First-principles data

formula & symmetry & functional & result \\
\hline
orthorhombic RbNb₃O₈ & Pmmn, no. 59 & r2SCAN shifted to the HSE06 gap & static index of refraction (electronic only) 1.96; high-frequency dielectric constant ε_∞ 3.84; 589 nm refractive index 2.01; birefringence Δn at long wavelengths 0.094; birefringence at a wavelength of 589 nm 0.099; Abbe no. 27 \\
rhombohedral Cs₂Rb₂HgSb₂ & R3̄m, no. 166 & r2SCAN+rVV10 shifted to the HSE06 gap & static index of refraction (electronic only) 2.40; high-frequency dielectric constant ε_∞ 5.78; 589 nm refractive index 3.27; birefringence Δn at long wavelengths 0.708; birefringence at a wavelength of 589 nm 1.796; energy at which direct absorption first reaches 1 per micrometre 1.94 eV \\